{"compound": "tetragonal AgAl3As2Te2", "space_group": "No. 115", "system": "interstitial H (H_{i})", "method": "HSE", "remark": "further charges may be stable", "transition level above valence band (+1/-1) [eV]": 0.37, "transition level below conduction band (+1/-1) [eV]": 1.16}
{"compound": "hexagonal CaAg2Ga3", "space_group": "No. 191", "method": "r²SCAN", "volume [Å³ per atom]": 19}
{"compound": "orthorhombic KF·2H2O", "space_group": "No. 26", "method": "r2SCAN+rVV10 and r2SCAN", "strongest Raman line [cm-1]": 3530, "strongest Raman line percent of area": 45, "strongest Raman line efficiency [×10⁻⁹ per cm per sr]": 41, "total Raman efficiency [×10⁻⁹ per cm per sr]": 91, "mean electronic permittivity": 1.91}
{"compound": "orthorhombic AlNbCl8", "space_group": "No. 63", "method": "HSE", "calculated least direct gap [eV]": 3.29, "calculated band gap with spin-orbit coupling [eV]": 3.25}
{"compound": "tetragonal MgAl2Te4", "space_group": "No. 82", "system": "for T = 600 K", "method": "r2SCAN+rVV10", "frequency below which heat is carried in 100 nm grains (50%) [cm-1]": 40, "frequency below which heat is carried in 100 nm grains (90%) [cm-1]": 83}
{"compound": "monoclinic Y5Zr", "space_group": "No. 8", "method": "r²SCAN", "states at the Fermi level per eV per atom of its element (Y 4d)": 0.73, "states at the Fermi level per eV per atom of its element (Zr 4d)": 1.05}
{"compound": "monoclinic Rb2KPaO4", "space_group": "No. 10", "method": "r²SCAN", "mean electron mass [electron masses]": 4.10}
{"compound": "trigonal Sr4V2O9", "space_group": "No. 165", "system": "holes", "method": "r2SCAN + spin-orbit coupling", "remark": "The holes are so heavy that they may hop rather than move in bands, which the calculation assumes", "highest power factor over relaxation time (300 K) [×10¹⁰ W/(m K² s)]": 5.1, "highest power factor over relaxation time (600 K) [×10¹⁰ W/(m K² s)]": 4.3, "highest power factor over relaxation time (900 K) [×10¹⁰ W/(m K² s)]": 4.3}